Magnesium substituting for sodium (MgNa) in Na₂Ga₂GeO₆ (C2/m, no. 12) (in the growth that favours it most) was studied in r2SCAN with HSE06 band edges (remark: further charges may be stable), where its formation energy with Fermi level at valence band top (charge +1) equals -1.96 eV and its formation energy with Fermi level at valence band top (charge -1) equals 8.44 eV.

A native calcium interstitial (Caᵢ) in Ca₁₁Al₁₄O₃₂ (C2, no. 5) (in the growth that favours it most) was studied in r2SCAN with HSE06 band edges (remark: further charges may be stable; Its formation energy is below zero at every Fermi level, so either the crystal takes up this defect in bulk, or a competing phase that would limit it isn't listed), where its formation energy with Fermi level at valence band top (charge +2) equals -9.41 eV, its formation energy with Fermi level at valence band top (charge +1) equals -5.14 eV and its formation energy with Fermi level at valence band top (charge 0) equals -0.35 eV.

Within r2SCAN with HSE06 band edges, a boron-on-beryllium antisite defect (BBe) in Na₂BeB₂O₅ (C2/c, no. 15) (in the growth that favours it most) is found to have a formation energy with Fermi level at valence band top (charge +1) of -3.76 eV, a formation energy with Fermi level at valence band top (charge 0) of 1.42 eV and a formation energy with Fermi level at valence band top (charge -1) of 8.16 eV.

Mg on Bi's site in Bi5O7(NO3) (P21/c) (site 4e at 0.3 0.56 0.41, in equilibrium with the phases into which the crystal would decompose) was studied in r2SCAN with HSE06 band edges (remark: further charges may be stable), where its formation energy with Fermi level at valence band top (charge 0) equals 1.80 eV and its formation energy with Fermi level at valence band top (charge -1) equals 2.70 eV.

Within r2SCAN+rVV10 with HSE06 band edges, bromine substituting for selenium (BrSe) in Ga₂TeSe₄ (I4/m, no. 87) (in the growth that favours it most) is found to have a formation energy with Fermi level at valence band top (charge +1) of 0.23 eV, a formation energy with Fermi level at valence band top (charge 0) of 1.70 eV and a formation energy with Fermi level at valence band top (charge -1) of 3.20 eV.

Within r2SCAN+rVV10 with HSE06 band edges, iron substituting for zinc (FeZn) in Zn₃BeTe₄ (I-42m, no. 121) (site 2a at 0 0 0, in the growth that favours it most) is found to have a formation energy with Fermi level at valence band top (charge +1) of 0.15 eV, a formation energy with Fermi level at valence band top (charge 0) of 0.41 eV, a formation energy with Fermi level at valence band top (charge -1) of 1.96 eV and a formation energy with Fermi level at valence band top (charge -2) of 5.30 eV.

Interstitial Fe in HfO2 (Pca21) (in the growth that favours it most) was studied in r2SCAN with HSE06 band edges (remark: further charges may be stable), where its formation energy with Fermi level at valence band top (charge +4) equals -5.34 eV, its formation energy with Fermi level at valence band top (charge +3) equals -4.40 eV, its formation energy with Fermi level at valence band top (charge +2) equals -2.36 eV, its formation energy with Fermi level at valence band top (charge +1) equals 0.65 eV, its formation energy with Fermi level at valence band top (charge 0) equals 4.92 eV and its formation energy with Fermi level at valence band top (charge -1) equals 9.33 eV.

Aluminum substituting for zirconium (AlZr) in Pb₃ZrTi₂O₉ (Cm, no. 8) (in the growth that favours it most) was studied in r2SCAN with HSE06 band edges (remark: further charges may be stable), where its formation energy with Fermi level at valence band top (charge +1) equals 1.45 eV, its formation energy with Fermi level at valence band top (charge 0) equals 1.58 eV and its formation energy with Fermi level at valence band top (charge -1) equals 1.79 eV.

Within r2SCAN with HSE06 band edges, lithium substituting for strontium (LiSr) in SrAl₂GeO₆ (C2/c, no. 15) (in the growth that favours it most) (remark: further charges may be stable) is found to have a formation energy with Fermi level at valence band top (charge 0) of 2.69 eV and a formation energy with Fermi level at valence band top (charge -1) of 4.18 eV.

Within r2SCAN with HSE06 band edges, a native zinc interstitial (Znᵢ) in CdZn₃O₄ (Pmn2₁, no. 31) (in the growth that favours it most) (remark: further charges may be stable) is found to have a formation energy with Fermi level at valence band top (charge 0) of 2.41 eV.

Fluorine substituting for sulfur (FS) in 8H-ZnS (site 2b at 1/3 2/3 0.84, in the growth that favours it most) was studied in r2SCAN with HSE06 band edges (remark: further charges may be stable), where its formation energy with Fermi level at valence band top (charge +1) equals -0.69 eV and its formation energy with Fermi level at valence band top (charge -1) equals 4.40 eV.

Bromine substituting for selenium (BrSe) in Al₂Se₃ (Cc, no. 9) (site 4a at 0.14 0.42 0.36, in the growth that favours it most) was studied in r2SCAN+rVV10 with HSE06 band edges, where its formation energy with Fermi level at valence band top (charge +1) equals -1.10 eV, its formation energy with Fermi level at valence band top (charge 0) equals 1.34 eV and its formation energy with Fermi level at valence band top (charge -1) equals 3.45 eV.

The molybdenum vacancy (VMo) in Ba₂MgMoO₆ (Fm-3m, no. 225) (in the growth that favours it most) was studied in r2SCAN with HSE06 band edges, where its formation energy with Fermi level at valence band top (charge -5) equals 18.56 eV and its formation energy with Fermi level at valence band top (charge -6) equals 21.18 eV.

Within r2SCAN with HSE06 band edges, chlorine substituting for oxygen (ClO) in LiTa₃O₈ (C2/c, no. 15) (site 8f at 0.15 0.05 0.06, in the growth that favours it most) is found to have a formation energy with Fermi level at valence band top (charge +1) of -2.66 eV, a formation energy with Fermi level at valence band top (charge 0) of 1.87 eV and a formation energy with Fermi level at valence band top (charge -1) of 6.70 eV.

Phosphorus substituting for silicon (PSi) in 27R-SiC (R3m, no. 160) (site 3a at 0 0 0.3, in the growth that favours it most) was studied in r2SCAN with HSE06 band edges, where its formation energy with Fermi level at valence band top (charge +1) equals -1.38 eV and its formation energy with Fermi level at valence band top (charge 0) equals 1.48 eV.

Chlorine substituting for oxygen (ClO) in Ag₅(PO₄)Se (P4/nmm, no. 129) (in the growth that favours it most) was studied in r2SCAN with HSE06 band edges (remark: further charges may be stable), where its formation energy with Fermi level at valence band top (charge 0) equals 2.14 eV.

Within r2SCAN with HSE06 band edges, N on O's site in HfTiO4 (P2/c) (site 4g at 0.25 0.44 0.99, in the growth that favours it most) (remark: further charges may be stable) is found to have a formation energy with Fermi level at valence band top (charge +3) of -3.09 eV, a formation energy with Fermi level at valence band top (charge 0) of 2.73 eV and a formation energy with Fermi level at valence band top (charge -1) of 4.30 eV.

Al on Be's site in Cd3BeTe4 (I-42m) (in the growth that favours it most) was studied in r2SCAN+rVV10 with HSE06 band edges, where its formation energy with Fermi level at valence band top (charge +1) equals -1.04 eV, its formation energy with Fermi level at valence band top (charge 0) equals 1.01 eV and its formation energy with Fermi level at valence band top (charge -1) equals 3.29 eV.

Within r2SCAN with HSE06 band edges, a copper interstitial (Cuᵢ) in LiAuF₄ (C2/c, no. 15) (in the growth that favours it most) is found to have a formation energy with Fermi level at valence band top (charge +2) of -1.51 eV, a formation energy with Fermi level at valence band top (charge 0) of 2.46 eV and a formation energy with Fermi level at valence band top (charge -1) of 5.69 eV.

Within r2SCAN with HSE06 band edges, the barium vacancy (VBa) in Ba₂Ga₆O₁₁ (Pnnm, no. 58) (site 4g at 0.03 0.15 0, in the growth that favours it most) (remark: further charges may be stable) is found to have a formation energy with Fermi level at valence band top (charge -1) of 5.23 eV and a formation energy with Fermi level at valence band top (charge -2) of 6.54 eV.

F on O's site in BaSi(PO4)2 (C2/m) (site 4i at 0.32 0 0.88, in the growth that favours it most) was studied in r2SCAN with HSE06 band edges (remark: further charges may be stable), where its formation energy with Fermi level at valence band top (charge +1) equals -2.40 eV, its formation energy with Fermi level at valence band top (charge 0) equals 2.52 eV and its formation energy with Fermi level at valence band top (charge -1) equals 5.99 eV.

A hydrogen interstitial (Hᵢ) in K₄ZnAs₂ (R-3m, no. 166) (in the growth that favours it most) was studied in r2SCAN+rVV10 with HSE06 band edges (remark: further charges may be stable), where its formation energy with Fermi level at valence band top (charge +1) equals 0.41 eV and its formation energy with Fermi level at valence band top (charge -1) equals 2.30 eV.

Lithium substituting for zinc (LiZn) in Zn₃(AsO₄)₂ (P2₁/c, no. 14) (site 4e at 0.02 0.14 0.61, in the growth that favours it most) was studied in r2SCAN with HSE06 band edges (remark: further charges may be stable), where its formation energy with Fermi level at valence band top (charge +1) equals 3.06 eV, its formation energy with Fermi level at valence band top (charge 0) equals 2.12 eV and its formation energy with Fermi level at valence band top (charge -1) equals 3.13 eV.

Within r2SCAN with HSE06 band edges, magnesium substituting for indium (MgIn) in InNbO₄ (P2/c, no. 13) (in the growth that favours it most) is found to have a formation energy with Fermi level at valence band top (charge +1) of 0.81 eV, a formation energy with Fermi level at valence band top (charge 0) of 1.72 eV and a formation energy with Fermi level at valence band top (charge -1) of 2.64 eV.

Within r2SCAN with HSE06 band edges, oxygen substituting for phosphorus (OP) in Ca₃Si₈P₁₄ (P2₁/c, no. 14) (site 4e at 0.41 0.1 0.29, in the growth that favours it most) is found to have a formation energy with Fermi level at valence band top (charge +1) of 1.71 eV, a formation energy with Fermi level at valence band top (charge 0) of 2.32 eV and a formation energy with Fermi level at valence band top (charge -1) of 2.63 eV.

Within r2SCAN with HSE06 band edges, molybdenum substituting for gallium (MoGa) in GaAs (in the growth that favours it most) is found to have a formation energy with Fermi level at valence band top (charge +1) of 1.61 eV, a formation energy with Fermi level at valence band top (charge 0) of 2.47 eV, a formation energy with Fermi level at valence band top (charge -1) of 3.58 eV and a formation energy with Fermi level at valence band top (charge -2) of 5.54 eV.

Cr on Ga's site in Ga7AlO12 (P-1) (site 2i at 0.09 0.09 0.7, in the growth that favours it most) was studied in r2SCAN with HSE06 band edges, where its formation energy with Fermi level at valence band top (charge +3) equals -3.38 eV, its formation energy with Fermi level at valence band top (charge +2) equals -2.80 eV, its formation energy with Fermi level at valence band top (charge +1) equals -1.44 eV, its formation energy with Fermi level at valence band top (charge 0) equals 1.59 eV and its formation energy with Fermi level at valence band top (charge -1) equals 6.15 eV.

The nitrogen vacancy (VN) in C₁₄H₈Cu₂N₆O (C2/c, no. 15) (site 8f at 0.13 0.18 0.13, in equilibrium with the phases into which the crystal would decompose) was studied in r2SCAN+rVV10 with HSE06 band edges, where its formation energy with Fermi level at valence band top (charge -1) equals 2.58 eV.

The magnesium vacancy (VMg) in MgAl₂Se₄ (R-3m, no. 166) (in the growth that favours it most) was studied in r2SCAN+rVV10 with HSE06 band edges (remark: further charges may be stable), where its formation energy with Fermi level at valence band top (charge +2) equals 2.14 eV, its formation energy with Fermi level at valence band top (charge +1) equals 1.92 eV, its formation energy with Fermi level at valence band top (charge 0) equals 2.05 eV, its formation energy with Fermi level at valence band top (charge -1) equals 2.51 eV and its formation energy with Fermi level at valence band top (charge -2) equals 3.75 eV.

Manganese substituting for calcium (MnCa) in rock-salt CaSe (in the growth that favours it most) was studied in r2SCAN+rVV10 with HSE06 band edges, where its formation energy with Fermi level at valence band top (charge -1) equals 3.73 eV.

Fluorine substituting for tellurium (FTe) in BeTe (F-43m, no. 216) (in the growth that favours it most) was studied in r2SCAN with HSE06 band edges, where its formation energy with Fermi level at valence band top (charge +1) equals 1.57 eV, its formation energy with Fermi level at valence band top (charge 0) equals 3.37 eV, its formation energy with Fermi level at valence band top (charge -1) equals 5.18 eV, its formation energy with Fermi level at valence band top (charge -2) equals 7.19 eV and its formation energy with Fermi level at valence band top (charge -3) equals 10.70 eV.

Within r2SCAN with HSE06 band edges, chlorine substituting for oxygen (ClO) in MgTeO₄ (P2/c, no. 13) (site 4g at 0.24 0.12 0.59, in equilibrium with the phases into which the crystal would decompose) (remark: further charges may be stable) is found to have a formation energy with Fermi level at valence band top (charge +1) of 0.71 eV and a formation energy with Fermi level at valence band top (charge -1) of 7.58 eV.